First-principles data

C₁₀H₁₀CuN₂O₄ (space group P-1, no. 2) was studied in r2SCAN+rVV10, where its magnetic moment per formula unit equals 0.00 μB.